Calculated properties

With LDA, we obtain for Sb2TeSeBr2 (Pm) a cell volume V of 179.0 Å³ and a number of atoms in the cell of 6. Calculations on RbLa<sub>3</sub>O<sub>4</sub>F<sub>2</sub> (No. 164) with r2SCAN+rVV10 yield a cell volume V (10 atoms) of 175.3 Å³. Calculations on AlAsSiSe (No. 156) with SCAN+rVV10 yield a cell volume V (4 atoms) of 95.88 Å³ and a volume per atom of 23.97 Å³. With SevenNet-l3i5 (machine-learned potential), we obtain for Nb3In (Pm-3n) a cell volume V of 152.3 Å³ and a number of atoms in the cell of 8. With GGA-PBEsol, we obtain for Ti<sub>3</sub>TaNb<sub>2</sub>Mn<sub>3</sub>Ru<sub>3</sub> (No. 35) a cell volume V (Z = 2) of 337.0 Å³. With r2SCAN+rVV10, we obtain for Ag<sub>2</sub>ZnSiTe<sub>4</sub> (No. 82) a cell volume V (16 atoms) of 469.4 Å³ and a volume per atom of 29.34 Å³. With r²SCAN, we obtain for LiTa<sub>2</sub>Ru<sub>3</sub> (No. 123) a cell volume V (6 atoms) of 87.96 Å³ and a volume per atom of 14.66 Å³. With r²SCAN, we obtain for LiMnH<sub>2</sub> (No. 166) a cell volume V (hexagonal axes, Z = 3) of 96.72 Å³. With r²SCAN, we obtain for Sr<sub>2</sub>CaP<sub>4</sub> (No. 43) a cell volume V of 1401 Å³, a number of formula units Z of 8 and a volume per atom of 25.02 Å³. Calculations on cubic ThTaN<sub>3</sub> with r²SCAN yield a cell volume V of 66.15 Å³ and a number of atoms in the cell of 5. With r2SCAN+U+rVV10, we obtain for Fe<sub>3</sub>O<sub>2</sub>Br<sub>5</sub> (No. 8) a cell volume V (20 atoms) of 554.2 Å³. With GGA-PBEsol, we obtain for ScRe3OsSi2 (Amm2) a cell volume V of 426.2 Å³ and a number of atoms in the cell of 28. With r²SCAN, we obtain for AlSc<sub>3</sub>Ru<sub>2</sub> (No. 123) a cell volume V of 104.4 Å³ and a number of formula units Z of 1. With SevenNet-0 (machine-learned potential), we obtain for Hf<sub>3</sub>ZrO<sub>8</sub> (No. 121) a cell volume V of 273.5 Å³ and a number of formula units Z of 2. Calculations on Cs<sub>2</sub>SrBe<sub>2</sub>F<sub>8</sub> (No. 166) with HSE06 yield a cell volume V (hexagonal axes, 39 atoms) of 642.8 Å³. With LAK, we obtain for Ru4AlGe3 (Im-3m) a cell volume V (Z = 2) of 222.2 Å³ and a volume per atom of 13.89 Å³. Calculations on copper metasilicate (CuSiO<sub>3</sub>) (No. 148) with GGA-PBEsol yield a cell volume V (hexagonal axes) of 266.6 Å³ and a number of atoms in the cell of 30. Calculations on Ni2GeSi (Pmn21) with GGA-PBEsol yield a cell volume V of 99.72 Å³, a number of formula units Z of 2 and a volume per atom of 12.47 Å³. With r2SCAN+rVV10, we obtain for C19H12F5NO2S (P-1) a cell volume V (80 atoms) of 808.8 Å³ and a volume per atom of 10.11 Å³. Calculations on Ti<sub>4</sub>V<sub>2</sub>C<sub>3</sub> (No. 157) with HISS yield a cell volume V (Z = 1) of 107.4 Å³ and a volume per atom of 11.93 Å³. With PET-OMAD-S (machine-learned potential), we obtain for BaCuZn<sub>2</sub> (No. 166) a cell volume V (hexagonal axes) of 271.3 Å³ and a number of atoms in the cell of 12. Calculations on LaCa4Mg (P4/mmm) with HSE06 yield a cell volume V (Z = 1) of 235.1 Å³. Calculations on LaCoSiH (No. 129) with r2SCAN+rVV10 yield a cell volume V of 125.2 Å³, a number of atoms in the cell of 8 and a volume per atom of 15.65 Å³. With HSE06, we obtain for MgTiN<sub>2</sub> (No. 166) a cell volume V (hexagonal axes) of 116.2 Å³ and a number of formula units Z of 3.